Calculated properties

herzenbergite (stannous sulfide), at 1.5 GPa by DFT (r2SCAN) → elastic-constant Debye temperature T$_{D}$ 237.3 K; vs experiment: SnS (orthorhombic layer, Pnma) at ambient pressure: Debye temperature = 300 K (calorimetric, three-dimensional Debye fit over narrow temperature range)
TaNbWCu (P4mm) by DFT (PBEsol) → elastic-constant Debye temperature T$_{D}$ 302.0 K
KAgMgS$_{2}$ (P2/c) by DFT (PBEsol) → elastic-constant Debye temperature T$_{D}$ 179.8 K
Cs$_{2}$MgBr$_{4}$ (I4/mmm) by DFT-LDA → elastic-constant Debye temperature T$_{D}$ 144.2 K
Zr$_{2}$NbAu (P4/mmm) by DFT (PBEsol) → elastic-constant Debye temperature T$_{D}$ 250.3 K